Computed values

According to r2SCAN, LiCuZn<sub>2</sub> (Pmma, #51) has a unit-cell volume of 104.6 Å³ and a number of atoms in the cell of 8.

According to r2SCAN, CaGeP (P4/nmm) has a unit-cell volume of 136.9 Å³ and a number of formula units Z of 2.

At the PBEsol level, Cu2CdSiS4 (Pmn21) shows a unit-cell volume of 298.5 Å³ and a number of formula units Z of 2.

According to r2SCAN, Ir<sub>4</sub>CoAl<sub>5</sub> (P4/mmm, #123) has a unit-cell volume (10 atoms) of 130.2 Å³.

According to r²SCAN+U, Nb<sub>3</sub>VO<sub>5</sub> (P2<sub>1</sub>/m, #11) has a unit-cell volume of 197.8 Å³ and a number of formula units Z of 2.

At the r²SCAN+rVV10 level, (NO)(PF<sub>5</sub>)(PF<sub>6</sub>) (P1, #1) shows a unit-cell volume of 191.7 Å³, a number of atoms in the cell of 15 and a volume per atom of 12.78 Å³.

According to r2SCAN, Ca<sub>2</sub>CrO<sub>4</sub> (I4/mmm, #139) has a unit-cell volume of 162.3 Å³ and a number of atoms in the cell of 14.

According to HSE06, cubic double perovskite Sr<sub>2</sub>CrNbO<sub>6</sub> (remark: not the ground state) has a unit-cell volume of 488.0 Å³, a number of atoms in the cell of 40 and a volume per atom of 12.20 Å³.

According to r2SCAN, CaGa<sub>2</sub> (P6/mmm, #191) (remark: doubtful: it relaxed to a cell whose proportions differ from the given one's by over 8%) has a unit-cell volume (Z = 1) of 69.03 Å³ and a volume per atom of 23.01 Å³.

At the r2SCAN level, Mn<sub>3</sub>Si (trimanganese silicide) (Pmmn, #59) shows a unit-cell volume of 99.68 Å³, a number of atoms in the cell of 8 and a volume per atom of 12.46 Å³.

At the TPSS level, cubic boron arsenide (F-43m, #216) shows a unit-cell volume (8 atoms) of 111.2 Å³.

At the SevenNet-l3i5 (machine-learned potential) level, Fe<sub>3</sub>Co<sub>2</sub> (P4/mmm, #123) shows a unit-cell volume (10 atoms) of 116.9 Å³.

According to r2SCAN, Na2Mg2Si2O7 (P-31m) has a unit-cell volume of 138.3 Å³ and a number of atoms in the cell of 13.

According to LDA, In2GaAlSe6 (Cm) has a unit-cell volume of 470.6 Å³ and a number of formula units Z of 2.

According to PET-OMAD-S (machine-learned potential), HfMoN2 (P-6m2) has a unit-cell volume (Z = 1) of 49.41 Å³.

At the PET-OMAD-S (machine-learned potential) level, GaAlP<sub>2</sub> (Pmc2<sub>1</sub>, #26) shows a unit-cell volume of 162.4 Å³ and a number of formula units Z of 2.

At the r2SCAN level, Sr2LaBiO6 (R-3) shows a unit-cell volume (hexagonal axes, Z = 3) of 484.7 Å³.

According to PET-OMat-S (machine-learned potential), Ti<sub>2</sub>CrZn (P4/mmm, #123) has a unit-cell volume of 59.60 Å³ and a number of formula units Z of 1.

According to PBE, Gd<sub>2</sub>NiAu (Fm-3m, #225) has a unit-cell volume of 356.6 Å³ and a number of formula units Z of 4.

At the r2SCAN level, TiVB<sub>4</sub> (P6/mmm, #191) shows a unit-cell volume (Z = 1) of 48.72 Å³.

At the PBEsol level, Sr<sub>2</sub>ScTaO<sub>6</sub> (P4/mmm, #123) shows a unit-cell volume (10 atoms) of 132.0 Å³.

At the r2SCAN level, Hf<sub>3</sub>TaRu<sub>4</sub> (Im-3m, #229) shows a unit-cell volume of 264.2 Å³ and a number of atoms in the cell of 16.

At the HSE06 level, NaO<sub>4</sub>Cl (I-42m, #121) shows a unit-cell volume (12 atoms) of 162.1 Å³ and a volume per atom of 13.51 Å³.

At the PET-OMat-S (machine-learned potential) level, beta-Zr (Im-3m) shows a unit-cell volume of 45.58 Å³ and a number of atoms in the cell of 2.

According to HSE06, In<sub>4</sub>Ga<sub>2</sub>P<sub>3</sub>As<sub>3</sub> (P3m1, #156) has a unit-cell volume of 302.8 Å³ and a number of formula units Z of 1.

According to AM05, ScC<sub>2</sub> (P6/mmm, #191) has a unit-cell volume of 24.51 Å³ and a number of formula units Z of 1.

At the r²SCAN+rVV10 level, Te<sub>2</sub>SO<sub>7</sub> (Pmn2<sub>1</sub>, #31) shows a unit-cell volume (20 atoms) of 285.0 Å³ and a volume per atom of 14.25 Å³.

At the r2SCAN level, Cs<sub>5</sub>K<sub>3</sub>S<sub>2</sub>Se<sub>2</sub> (Cm, #8) shows a unit-cell volume of 1047 Å³ and a number of formula units Z of 2.

At the SCAN level, Ga<sub>4</sub>PBi<sub>3</sub> (P-43m, #215) shows a unit-cell volume (Z = 1) of 228.3 Å³ and a volume per atom of 28.54 Å³.

At the r2SCAN level, Au<sub>4</sub>InSb<sub>3</sub> (Cmmm, #65) shows a unit-cell volume (Z = 2) of 368.3 Å³.

According to PBE+D3(BJ), CuGaBr<sub>4</sub> (P2/m, #10) has a unit-cell volume of 148.3 Å³, a number of atoms in the cell of 6 and a volume per atom of 24.72 Å³.

At the PET-OMat-S (machine-learned potential) level, V<sub>5</sub>Mo<sub>4</sub>Rh (P4/mmm, #123) shows a unit-cell volume of 143.7 Å³, a number of formula units Z of 1 and a volume per atom of 14.37 Å³.